{"compound": "TaOsSb", "space_group": "No. 216", "method": "r2SCAN", "magnetic moment [μB per formula unit]": 0.00}